DFT-PBEsol predicts that Rb4AuBr2Cl [P2/m] has a volume of the conventional unit cell (Z = 1) of 311.5 Å³.